Computed values

r2SCAN+rVV10 run on Ca(111) on Al-ended Ti2AlC(0001) (211 MAX structure) finished: interface separation energy = 1.60 J/m2, work of adhesion (limited to the metal's work of cohesion) = 1.12 J/m2, wetting angle = 0 degrees, interfacial distance = 2.51 Å
r2SCAN+rVV10 run on P63/mmc Os (10-10)/Fm-3m NbN (100) interface finished: work of separation per unit area = 4.03 J/m2, shortest interatomic distance across the interface = 2.25 Å, Φ(Os) − Φ(NbN) = 2.11 eV
r2SCAN+rVV10 run on Mg(0001) on Y2SiO5(001) (X2 oxyorthosilicate structure) (remark: this method failed its lab check) finished: interface separation energy = 1.09 J/m2, work of adhesion (limited to the metal's work of cohesion) = 1.09 J/m2, wetting angle = 50 degrees
r2SCAN+rVV10 run on P212121 As2O5 (100)/I4/mmm Ca4P2O (110) interface finished: work of separation per unit area = 2.19 J/m2, shortest interatomic distance across the interface = 2.20 Å, interface dipole = 3.40 eV
r2SCAN+rVV10 run on I41/amd Mo2N(001) on I4/mcm Ta2B(001) finished: work of separation per unit area = 4.68 J/m2, shortest interatomic distance across the interface = 2.18 Å, Φ(Mo2N) − Φ(Ta2B) = -1.20 eV
r2SCAN+rVV10 run on film of Pd (001) on Sc2Si2O7 (111) (remark: this method failed a lab check: a work of adhesion's change between two substrates) finished: interface separation energy = 0.970 J/m2, work of adhesion (limited to the metal's work of cohesion) = 0.965 J/m2, wetting angle = 123 degrees
r2SCAN+rVV10 run on P63/mmc Zr3Al3C5 (0001)/Pnma SnS (100) interface (remark: this method failed a lab check: work of separation) finished: work of separation per unit area = 1.21 J/m2
r2SCAN+rVV10 run on Co(0001) on BeO(10−10) (wurtzite structure) (remark: this method failed a lab check: a work of adhesion's change between two substrates) finished: interface separation energy = 0.86 J/m2, work of adhesion (limited to the metal's work of cohesion) = 0.86 J/m2, wetting angle = 132 degrees